DFT results

## Mg3Dy (space group Fm-3m)
r2SCAN, Reuss's bound at 300 K results
B_R (300 K, r2SCAN): 40.7 GPa

## Ni3Sb (space group I4/mmm)
r2SCAN, Reuss's bound at 300 K results
B_R (300 K, r2SCAN): 170.8 GPa